DFT results

Formula  Symmetry  Method  G [GPa]  Young's modulus E [GPa]
HfNbInC  No. 164  r2SCAN  106  258